Calculated properties

r2SCAN meta-GGA run on AgDySe2 in P212121 finished: principal EFG component Vzz at the Ag site = 6.46 ×10²¹ V/m², electric field gradient asymmetry η at the silver nucleus = 0.15